Simulation summary

* La2OS2 [P21/c]: r²SCAN electron Fröhlich coupling constant 3.08, polaronic binding energy of a conduction electron 139 meV, average ħω_LO 43 meV
* Cu2ZnSiTe2S2 [C2]: r²SCAN electron Fröhlich coupling constant 0.208, polaronic binding energy of a conduction electron 6.7 meV, electron polaron mass 0.18 m₀, hole polaron coupling constant (Froehlich alpha) 0.483, hole polaron binding energy 16 meV, average ħω_LO 32 meV
* In2AlF9 [P321]: r²SCAN electron Fröhlich coupling constant 4.25, polaronic binding energy of a conduction electron 210 meV, electron polaron mass 1.5 m₀, average ħω_LO 46 meV
* Li2AlO(BO3) [P21/c]: r²SCAN electron Fröhlich coupling constant 2.18, polaronic binding energy of a conduction electron 196 meV, electron polaron mass 0.88 m₀, average ħω_LO 87 meV
* wurtzite BeS [P63mc]: r²SCAN electron Fröhlich coupling constant 0.498, polaronic binding energy of a conduction electron 42 meV, electron polaron mass 0.46 m₀, hole polaron coupling constant (Froehlich alpha) 0.705, hole polaron binding energy 59 meV, m_pol (holes) 1.1 m₀
* h-MgO [P63/mmc]: r²SCAN electron Fröhlich coupling constant 1.60, polaronic binding energy of a conduction electron 140 meV, electron polaron mass 0.51 m₀, hole polaron coupling constant (Froehlich alpha) 2.76, hole polaron binding energy 247 meV, m_pol (holes) 2.3 m₀
* Mg3SeS2 [Cc]: r²SCAN electron Fröhlich coupling constant 0.828, polaronic binding energy of a conduction electron 41 meV, electron polaron mass 0.30 m₀, average ħω_LO 50 meV
* TlNdS2 [R-3m]: r2SCAN+rVV10 and r2SCAN electron Fröhlich coupling constant 2.42, polaronic binding energy of a conduction electron 71 meV, electron polaron mass 1.6 m₀, hole polaron coupling constant (Froehlich alpha) 1.37, hole polaron binding energy 40 meV, m_pol (holes) 0.44 m₀
* PbSb2O6-type CaSb2O6: r²SCAN electron Fröhlich coupling constant 1.77, polaronic binding energy of a conduction electron 120 meV, electron polaron mass 0.58 m₀, hole polaron coupling constant (Froehlich alpha) 5.52, average ħω_LO 66 meV
* AgScZrSe4 [Imma]: r2SCAN+rVV10 and r2SCAN electron Fröhlich coupling constant 0.741, polaronic binding energy of a conduction electron 20 meV, electron polaron mass 0.31 m₀, hole polaron coupling constant (Froehlich alpha) 0.873, hole polaron binding energy 24 meV, m_pol (holes) 0.41 m₀
* LaAuO3 [Pbcm]: r²SCAN electron Fröhlich coupling constant 5.05, polaronic binding energy of a conduction electron 245 meV, average ħω_LO 45 meV
* Cd4Te2SeS [I-42m]: r2SCAN+rVV10 and r2SCAN electron Fröhlich coupling constant 0.352, polaronic binding energy of a conduction electron 9.0 meV, electron polaron mass 0.11 m₀, hole polaron coupling constant (Froehlich alpha) 0.803, hole polaron binding energy 21 meV, m_pol (holes) 0.56 m₀
* SrAg2Se2 [P-3m1]: r2SCAN+rVV10 and r2SCAN electron Fröhlich coupling constant 0.621, polaronic binding energy of a conduction electron 13 meV, electron polaron mass 0.15 m₀, hole polaron coupling constant (Froehlich alpha) 1.26, hole polaron binding energy 27 meV, m_pol (holes) 0.78 m₀
* Ti3W2O12 [Pbcn]: r²SCAN electron Fröhlich coupling constant 2.69, polaronic binding energy of a conduction electron 247 meV, hole polaron coupling constant (Froehlich alpha) 4.67, hole polaron binding energy 445 meV
* SrGeO3 [P212121]: r²SCAN electron Fröhlich coupling constant 2.64, polaronic binding energy of a conduction electron 131 meV, electron polaron mass 0.71 m₀, average ħω_LO 48 meV
* In2AlSb3 [I-4m2]: r2SCAN+rVV10 and r2SCAN electron Fröhlich coupling constant 0.049, polaronic binding energy of a conduction electron 1.2 meV, electron polaron mass 0.047 m₀, hole polaron coupling constant (Froehlich alpha) 0.112, hole polaron binding energy 2.8 meV, m_pol (holes) 0.26 m₀